DFT-r2SCAN run on Hf2Zr3In3 in Immm finished: energy above the convex hull = 5 meV/atom, cohesive energy of the solid = 4.95 eV/atom, DOS at the Fermi level = 0.70 per eV per atom, bare electronic specific heat coefficient γ = 13.28 mJ/(mol K²), ρ = 9.17 g/cc, ΔHf (incl. SOC) = -0.330 eV/atom
PBEsol+DMFT run on Ni5Cu in P-6m2, +0.75% biaxial strain in the (0001) plane finished: Sommerfeld constant = 134.52 mJ/(mol K²)
r2SCAN+DMFT at 600 K with a fixed double counting run on Hf₂NiGa₃ in Cm finished: magnetic-ion contribution to the states at the poorer edge of the DMFT gap (0 if there is no gap or a wide band sets it) = 0.00 %, electronic heat capacity coefficient by DMFT = 5.76 mJ/(mol K²)
PBEsol+DMFT run on WCo5PtAl in Amm2 finished: Sommerfeld constant = 50.328 mJ/(mol K²)
DFT-r2SCAN run on PdGa₄ in P-42₁c finished: energy above the convex hull = 113 meV/atom, cohesive energy of the solid = 3.26 eV/atom, DOS at the Fermi level = 0.33 per eV per atom, bare electronic specific heat coefficient γ = 3.90 mJ/(mol K²), ρ = 7.53 g/cc
r2SCAN, harmonic, at constant volume run on Ti16Ru15Sb in Fm-3m finished: lattice specific heat at 298 K in the harmonic approximation (r2SCAN) = 730 J/(mol K)
DFT-r2SCAN run on TiPd₄Al₃ in R-3m finished: energy above the convex hull = 35 meV/atom, cohesive energy of the solid = 4.80 eV/atom, DOS at the Fermi level = 0.50 per eV per atom, bare electronic specific heat coefficient γ = 9.44 mJ/(mol K²), ρ = 7.88 g/cc
DFT-r2SCAN run on TiRhPdCu in Pmmm finished: energy above the convex hull = 1 meV/atom, cohesive energy of the solid = 5.11 eV/atom, DOS at the Fermi level = 0.19 per eV per atom, bare electronic specific heat coefficient γ = 1.84 mJ/(mol K²), ρ = 9.72 g/cc
r2SCAN+U run on Ba10NiTi8NbO30 in I4/mmm finished: energy above the convex hull = 15 meV/atom, DOS at the Fermi level = 0.11 per eV per atom, bare electronic specific heat coefficient γ = 13.0 mJ/(mol K²), ρ = 6.12 g/cc
DFT-r2SCAN run on YScGe in I4/mmm finished: energy above the convex hull = 0.0 meV/atom, cohesive energy of the solid = 4.86 eV/atom, DOS at the Fermi level = 0.53 per eV per atom, bare electronic specific heat coefficient γ = 3.78 mJ/(mol K²), ρ = 4.91 g/cc
DFT-r2SCAN run on Na₂PdH₂ in I4/mmm finished: energy above the convex hull = 0.0 meV/atom, cohesive energy of the solid = 2.51 eV/atom, DOS at the Fermi level = 0.07 per eV per atom, bare electronic specific heat coefficient γ = 0.80 mJ/(mol K²), ρ = 3.64 g/cc
DFT-r2SCAN run on Sr₃Ca₂Mg₄ in P-3m1 finished: energy above the convex hull = 72 meV/atom, cohesive energy of the solid = 1.84 eV/atom, DOS at the Fermi level = 0.91 per eV per atom, bare electronic specific heat coefficient γ = 19.44 mJ/(mol K²), ρ = 2.23 g/cc
r2SCAN+rVV10 run on amorphous hafnium lanthanum tantalum oxide (La/(Hf+La+Ta) = 0.3, Ta/(Hf+La+Ta) = 0.08) (remark: a learned potential made the glass) finished: vibrational entropy at 300 K = 2.66 k_B per atom, zero-point vibrational energy (ZPVE) = 62.8 meV/atom
DFT-r2SCAN run on MgAg₂Au₅ in I4/mmm finished: energy above the convex hull = 2 meV/atom, cohesive energy of the solid = 3.31 eV/atom, DOS at the Fermi level = 0.28 per eV per atom, bare electronic specific heat coefficient γ = 5.20 mJ/(mol K²), ρ = 14.69 g/cc, ΔHf (incl. SOC) = -0.246 eV/atom
DFT-r2SCAN run on Zr4InGaN2 in P-6m2 finished: energy above the convex hull = 36 meV/atom, cohesive energy of the solid = 5.94 eV/atom, DOS at the Fermi level = 0.29 per eV per atom, bare electronic specific heat coefficient γ = 5.36 mJ/(mol K²), ρ = 7.14 g/cc
PBEsol+DMFT run on ScNi₄Ga in Cmmm finished: Sommerfeld constant = 10.104 mJ/(mol K²)